Crystal  Symmetry  System  Method  Result
HfSSe  P3m1  at 0.5 GPa  r2SCANh  computed smallest direct gap 1.922 eV
PaO2F  P3m1  -  r2SCAN with spin–orbit coupling  bandgap (r2SCAN, SOC included) 2.91 eV
ZnAl2O4 spinel  Fd-3m  uniaxially strained by -1.5% along [111]  DD-PBE0  computed band gap Eg 7.3 eV
tetragonal Bi1 Ga1 Ni2 Zr2  I-42d  absolute temperature 600 K  r2SCAN  50% quantile of the κL-weighted phonon frequency distribution 63 cm⁻¹; 90% quantile of the κL-weighted phonon frequency distribution 139 cm⁻¹
cubic Fr2 I6 Na1 Pu1  Fm-3m  -  r2SCAN+rVV10  hull distance 0.0 meV atom⁻¹; calculated density 5.33 g/cm³; energy of formation including the spin-orbit interaction -1.559 eV per atom
VNiRh2  P4/mmm  -  r2SCAN  net magnetic moment μ 0.2 μB per atom
cubic Si3 Y1  Pm-3m  -  PBEsol+SOC  near-Fermi-level density of states (DOS, window half-width ≈ 0.4 eV) 0.424 states/eV per atom
orthorhombic Al1 Pt1 Zn2  Pmmn  -  r2SCAN  spectral width of the indefinite-permittivity range 0.00 eV; mean imaginary dielectric constant ε₂ due to interband transitions at wavelengths of 800 to 2500 nm 29